First-principles data

Compound & Space group & Functional & Result \\
\hline
RuIn3 & P42/mnm & DFT (r2SCAN) & ΔE$_{hull}$ 0.0 meV per atom; cohesive energy (E$_{coh}$) 3.62 eV/atom; density 8.22 g/cm³ \\
monoclinic Tl$_{2}$CaUTe$_{4}$ & #10 & r²SCAN+rVV10 & ΔE$_{hull}$ 15 meV per atom; cohesive energy (E$_{coh}$) 3.86 eV/atom; density 7.12 g/cm³; ΔE$_{f}$ with SOC -0.956 eV/atom \\